crystal, space group, case, method, remark, result
Rh6SrSb4, "P-6m2, No. 187", -, DFT (r2SCAN), -, 4d-projected local density of states at the Fermi level per eV per strontium atom 0.26; 4d-projected local density of states at the Fermi level per eV per rhodium atom 0.66; 5s-projected local density of states at the Fermi level per eV per antimony atom 0.027; 5p-projected local density of states at the Fermi level per eV per antimony atom 0.30
SnSi2O6, "C2, No. 5", -, DFT (PBEsol), -, crystal density 3.533 g cm⁻³; average nearest-neighbor distance 1.662 Å; lattice constant a 9.198 Å; b lattice parameter 4.869 Å; lattice constant c 5.687 Å; cell angle beta (conventional cell) 90.69 degrees
Ti3PbO7, "P2_1/m, No. 11", "oxygen monovacancy, crystallographic site 2e at (0.83, 0.25, 0.94), synthesis conditions most favoring the defect", r2SCAN with HSE06 band edges, further charges may be stable, defect formation enthalpy with the Fermi energy at midgap 0.01 eV
beta-KBH4, -, hydrogen monovacancy, r2SCAN with HSE06 band edges, -, full width at half maximum of the emission band at 300 K for electron capture at charge +1 0.63 eV
Bi2PdNi, "P-3m1, No. 164", -, DFT (r2SCAN), -, unscreened plasma energy of the conduction electrons 6.34 eV; lowest bare plasma energy over all polarisations 5.50 eV; ħω of the lowest plasmon 14.78 eV; LSPR quality factor −ε′/ε″ (λ = 633 nm) 0.48; solar absorptance αs (opaque) 30 %; visible light transmittance of a 10 nm film 22 %
Ni6Fe2Ge, "C2/m, No. 12", -, DFT (r2SCAN), -, 3d-projected local density of states at the Fermi level per eV per iron atom 0.59; 3d-projected local density of states at the Fermi level per eV per nickel atom 0.72; 4s-projected local density of states at the Fermi level per eV per germanium atom 0.061; 4p-projected local density of states at the Fermi level per eV per germanium atom 0.27
NbAlMg4O8, "F-43m, No. 216", -, TPSSh, -, calculated band gap Eg 4.77 eV
Ru2Si in contact with AlGaSb2(110), -, -, r2SCAN with HSE06 band edges, this method failed a lab check: a barrier's change between two contacts on one III–V crystal; this method failed a lab check: a barrier's change between two nitrides or other such compounds on Si or Ge, n-SBH 0.42 eV; p-SBH 0.43 eV
Ni2Pd2Au, Pmmm, 1 + 1 superlattice, hybrid DFT (HSE06), "doubtful: the run may have ended in a false, metastable or unconverged electronic or spin state", electronic density of states near the Fermi level (within about 0.4 eV) 0.321 states/eV per atom; electron spin polarization in an energy window around EF -38.02 %; maximum site-projected spin moment 1.343 μB
In5Ho3, "Cmcm, No. 63", -, DFT (r2SCAN), -, reflectivity for light of wavelength 450 nm 52 %; reflectivity for light of wavelength 550 nm 53 %; reflectivity for light of wavelength 633 nm 58 %; reflectivity for light of wavelength 650 nm 57 %
GaCu2Zr2, "Immm, No. 71", -, DFT (r2SCAN), -, width of the hyperbolic frequency range 0.00 eV; mean interband ε″ (800–2500 nm) 40
VSc3Na4O8, "R-3m, No. 166", -, r2SCAN+U, -, calculated band gap Eg 1.55 eV